DFT results

## HfTi$_2$Pd$_4$As$_4$ in Pm
DFT-r2SCAN results
nearest neighbours (Pd–As): 2.43 Å
nearest neighbours (Ti–As): 2.54 Å
nearest neighbours (Hf–As): 2.72 Å

## Ir$_4$CoPtNi$_2$ in P-4m2, superlattice with a 1 + 1 repeat
r2SCAN+rVV10 results
volume: 12.8 Å³ per atom

## V$_4$Mo$_2$Cr$_3$ in P-3m1
DFT-r2SCAN results
nearest neighbours (Cr–Cr): 2.55 Å
nearest neighbours (V–Cr): 2.57 Å
nearest neighbours (V–Mo): 2.57 Å

## BaS in P6$_3$/mmc
PET-OMat-S (machine-learned potential) results
mean lattice thermal conductivity at 300 K: 3.841 W/(m K)
lattice thermal conductivity across the c axis at 300 K: 3.633 W/(m K)
lattice thermal conductivity along the c axis at 300 K: 4.255 W/(m K)
mean lattice thermal conductivity at 300 K with a single isotope of each element: 3.856 W/(m K)